1. IrBiS (space group Pca2$_{1}$), (100) surface, 12.3 Å thick: rVV10 CBM depth below vacuum 4.70 eV
2. Sn5TeSe4 (space group I4), (100) surface, ending in Se over Sn, from the bulk band edges: HSE CBM depth below vacuum 3.87 eV
3. Sr$_{2}$NiUO$_{6}$ (space group P2$_{1}$/c), (010) surface, outermost layer half a layer of O, subsurface half a layer of O and Sr, from the bulk band edges: r2SCAN+U CBM depth below vacuum 4.01 eV
4. HfTiS$_{2}$Se$_{2}$ (space group Pm), 2D sheet, N = 2 layers: r2SCAN+rVV10 CBM depth below vacuum 5.53 eV
5. Zn$_{2}$GaO$_{2}$N (space group Cmc2$_{1}$), (110) surface, outermost layer ZnO, subsurface ZnO, from the bulk band edges: HSE CBM depth below vacuum 3.96 eV
6. Be$_{2}$Sn$_{2}$AsP$_{3}$ (space group C2), (100) surface, outermost layer half a layer of AsP, subsurface BeSn, from the bulk band edges: r²SCAN CBM depth below vacuum 4.30 eV
7. PbTi2O5 (space group Pmmn), (001) surface, ending in Pb over 2 O and 2 Ti, from the bulk band edges: HSE CBM depth below vacuum 1.45 eV
8. Sr$_{3}$CaO$_{4}$ (space group Cmmm), (010) surface, outermost layer Sr$_{2}$O$_{2}$, subsurface SrCaO$_{2}$, from the bulk band edges: r²SCAN CBM depth below vacuum -0.14 eV
9. Pb$_{2}$Bi$_{2}$S$_{5}$, 2D sheet, 2L, θ = 180°, S atop S: sX-LDA (remark: doubtful: the run may have ended in a false, metastable or unconverged electronic or spin state) CBM depth below vacuum 5.50 eV
10. LiB13C2 (space group Imma), (010) surface, ending in half a plane of LiB over B, from the bulk band edges: r²SCAN CBM depth below vacuum 2.34 eV
11. SnGeSi (space group Imma), (010) surface, H-terminated 8.4 Å slab: GAM CBM depth below vacuum 3.45 eV
12. Y6WO12 (space group R-3), (11-20) surface, ending in Y over O, from the bulk band edges: HSE CBM depth below vacuum 0.43 eV